Calculated properties

Within r2SCAN+U, Cu2F2H3KO8P2 in C2/m, no. 12 is found to have an electrons per atom (filled shells, P 3p) of 1.1, a band centre from the valence band top (filled shells, P 3p) of -5.30 eV, an electrons per atom (filled shells, O 2p) of 5.1, a band centre from the valence band top (filled shells, O 2p) of -3.30 eV, an electrons per atom (filled shells, F 2p) of 5.6 and a band centre from the valence band top (filled shells, F 2p) of -5.66 eV.
Within r²SCAN, Ga3GeNi12 in P4/mmm, no. 123 is found to have an electrons per atom (filled shells, Ni 3d) of 8.8, a band centre from the Fermi level (filled shells, Ni 3d) of -2.00 eV, an electrons per atom (filled shells, Ga 4s) of 1.3, a band centre from the Fermi level (filled shells, Ga 4s) of -7.41 eV, an electrons per atom (filled shells, Ga 4p) of 2.5 and a band centre from the Fermi level (filled shells, Ga 4p) of -4.35 eV.
Within r²SCAN, InS3YZn in Cmcm, no. 63 is found to have an electrons per atom (filled shells, S 3p) of 4.9 and a band centre from the valence band top (filled shells, S 3p) of -2.68 eV.
ScZr3Sb2 in I4mm was studied in r²SCAN, where its electrons per atom (filled shells, Sb 5p) equals 3.7 and its band centre from the Fermi level (filled shells, Sb 5p) equals -3.52 eV.
Within r²SCAN, Ge4Mo3Y2 in Pnma, no. 62 is found to have an electrons per atom (filled shells, Ge 4p) of 2.8 and a band centre from the Fermi level (filled shells, Ge 4p) of -3.52 eV.
cubic double perovskite Ba2GdO6Ru was studied in r²SCAN, where its electrons per atom (filled shells, Ru 4d) equals 5.5, its band centre from the valence band top (filled shells, Ru 4d) equals -4.17 eV, its electrons per atom (filled shells, O 2p) equals 5.0 and its band centre from the valence band top (filled shells, O 2p) equals -2.53 eV.
Within r²SCAN, CGaTaV in P-3m1, no. 164 is found to have an electrons per atom (filled shells, Ta 5d) of 3.9, a band centre from the Fermi level (filled shells, Ta 5d) of -3.79 eV, an electrons per atom (filled shells, V 3d) of 3.9, a band centre from the Fermi level (filled shells, V 3d) of -2.53 eV, an electrons per atom (filled shells, Ga 4s) of 1.1 and a band centre from the Fermi level (filled shells, Ga 4s) of -6.67 eV.
Within r2SCAN+rVV10, Na2PmTe4Y in P2/m, no. 10 is found to have an electrons per atom (filled shells, Pm 5d) of 1.9, an electrons per atom (filled shells, Y 4d) of 1.8, an electrons per atom (filled shells, Te 5s) of 1.7, a band centre from the valence band top (filled shells, Te 5s) of -10.21 eV, an electrons per atom (filled shells, Te 5p) of 4.8 and a band centre from the valence band top (filled shells, Te 5p) of -1.77 eV.
C6H20BGaO in P-1, no. 2 was studied in r2SCAN+rVV10, where its electrons per atom (filled shells, B 2p) equals 2.7, its band centre from the valence band top (filled shells, B 2p) equals -1.45 eV, its electrons per atom (filled shells, C 2p) equals 3.3, its band centre from the valence band top (filled shells, C 2p) equals -3.39 eV, its electrons per atom (filled shells, O 2p) equals 4.4 and its band centre from the valence band top (filled shells, O 2p) equals -3.75 eV.
Within r²SCAN, HfNbTaTi in P4mm, no. 99 is found to have an electrons per atom (filled shells, Nb 4d) of 4.5 and a band centre from the Fermi level (filled shells, Nb 4d) of -1.70 eV.
Within r2SCAN+rVV10, MnNb2S6 in C2/m, no. 12 is found to have an electrons per atom (filled shells, Mn 3d) of 5.4, a band centre from the valence band top (filled shells, Mn 3d) of -3.15 eV, an electrons per atom (filled shells, Nb 4d) of 3.9, an electrons per atom (filled shells, S 3p) of 4.4 and a band centre from the valence band top (filled shells, S 3p) of -3.18 eV.
SbSe6Tl5 in C2/m, no. 12 was studied in r2SCAN+rVV10, where its electrons per atom (filled shells, Se 4p) equals 4.4 and its band centre from the Fermi level (filled shells, Se 4p) equals -2.68 eV.